We ran r2SCAN on U2AlC [P63/mmc] and found that its V/N is 17.6 Å^3/atom.
We ran r2SCAN with spin–orbit coupling on holes in W2SeS3 [P-6m2] (remark: The undoped crystal's own electrons and holes change the coefficient by 10 μV/K or more up to 10¹⁸ per cm³ at 900 K, and the second set's often at heavier doping and lower temperature too. Those values hang on the gap, and on giving electrons and holes the same relaxation time. r2SCAN usually makes a gap too narrow. HSE06 gives these bands a gap of 1.14 eV) and found that its Seebeck coefficient at 900 K and a carrier concentration of 1e+18 cm⁻³ is 240 uV/K, its Seebeck coefficient at 900 K and a carrier concentration of 1e+19 cm⁻³ is 376 uV/K, its Seebeck coefficient at 900 K and a carrier concentration of 1e+20 cm⁻³ is 204 uV/K and its Seebeck coefficient at 900 K and a carrier concentration of 1e+21 cm⁻³ is 89 uV/K.
We ran r2SCAN+rVV10 on C15H12BrNO2S [P-1, triclinic] and found that its hole mass 11° off [1−10] is 4.0 m_e, its hole mass 10° off [111] is 16 m_e and its hole mass 15° off [11−1] is 24 m_e.
When Ta2SbO6F [Imma, orthorhombic] is calculated with G0W0 from r2SCAN (with r2SCAN's spin-orbit coupling added), the computed minimum direct band gap (G0W0+SOC) is 3.58 eV and the computed G0W0+SOC direct–fundamental gap difference is 0.05 eV.
When Cs2Zn3NpF12 [R-3m] is calculated with r2SCAN+U, the main component Vzz of the EFG tensor at Cs is 0.34 ×10²¹ V/m², the EFG asymmetry parameter η at the Cs site is 0.00, the Cs quadrupolar coupling constant CQ (absolute value) is 0.028 MHz, the maximum cesium nuclear quadrupole resonance (NQR) frequency is 0.006 MHz, the main component Vzz of the EFG tensor at Zn is 7.41 ×10²¹ V/m² and the EFG asymmetry parameter η at the Zn site is 0.21.
When Sr2GeTe2S2 [P21/m] is calculated with HSE06 with spin–orbit coupling, the thermopower S (undoped, best-conducting direction, 600 K) is -699 uV/K, the thermopower S (undoped, best-conducting direction, 900 K) is -536 uV/K, the Seebeck coeff. (intrinsic, 2nd most conductive direction, 600 K) is 499 uV/K, the Seebeck coeff. (intrinsic, 2nd most conductive direction, 900 K) is 335 uV/K, the intrinsic S at T = 600 K along the principal axis with the smallest σ is 196 uV/K and the intrinsic S at T = 900 K along the principal axis with the smallest σ is 127 uV/K.
When WCaSrBaO6 [I-4, tetragonal] is calculated with PBEsol, the V/N is 14.2 Å^3/atom.
We ran r2SCAN with spin–orbit coupling on VTi2Na3Se6 [C2/m, monoclinic] and found that its magnetocrystalline anisotropy constant is 0.021 MJ/m³, its magnetic anisotropy energy (MAE) is 0.011 meV per magnetic atom and its net spin magnetization is 0.18 T.
When GaAlTe2 [R3m] (temperature: 300) is calculated with r2SCAN+rVV10, the lattice thermal conductivity κL in the c direction at 300 K from the phonon BTE with the r2SCAN functional is 1.55 W m⁻¹ K⁻¹.
We ran r2SCAN+rVV10 on C7H5FO2 [P21/c, monoclinic] and found that its computed band gap is 3.58 eV.
We ran r2SCAN on Ir3Hf2Mg2 [R-3m, rhombohedral] and found that its elastic tensor component C11 is 255 GPa, its elastic tensor component C12 is 110 GPa, its elastic tensor component C13 is 84.4 GPa, its elastic tensor component C33 is 182 GPa, its elastic tensor component C44 is 45.0 GPa and its elastic tensor component C14 is 15.9 GPa.
We ran r2SCAN+rVV10 with HSE06 band edges on Ti2AlN(0001) on top of zinc metastannate (11-20) (remark: this method failed a lab check: a barrier's change between two metals on one substrate) and found that its ΦBn is -0.459 eV and its ΦBp is 3.60 eV.
When Kr (solid, Fm-3m) is measured, the exciton binding energy is 1.5 eV (single crystal, n=1 Frenkel exciton) and the refractive index is 1.367 (at 589 nm, 67 K). When Kr [P63/mmc, hexagonal] is calculated with HSE06+BSE, the ground-state direct-exciton binding energy is 2.043 eV, the photon energy of the first optically allowed exciton resonance is 6.606 eV and the refractive index n at 589 nm with electron-hole interaction is 1.475.
We ran r2SCAN on AlZr3B4 [Pmmm, orthorhombic] and found that its elastic tensor component C44 is 185 GPa, its elastic tensor component C55 is 172 GPa and its elastic tensor component C66 is 208 GPa.
We ran PBEsol on a neutral H interstitial defect (H_{i}) in In2YRbCl6 [R3, rhombohedral] (supercell size: 30 atoms, reference: pure elements) and found that its E_f is 1.61 eV.
We ran r2SCAN+rVV10 with HSE06 band edges on an O vacancy (VO) in C18H6F6N2O4 [P21/c, monoclinic] (4e (0.18, 0.66, 0.31)) and found that its ZPL for capture of a valence-band hole (initial charge state -1) is 2.66 eV, its lattice relaxation energy for hole capture by the -1 charge state is 0.40 eV, its average phonon energy ⟨ħω⟩ for hole trapping at a defect of charge -1 is 137 meV, its luminescence band maximum for radiative capture of a hole by the defect with charge -1 is 2.26 eV and its spectral width of the emission at T = 300 K (h⁺ capture, initial q = -1) is 0.55 eV.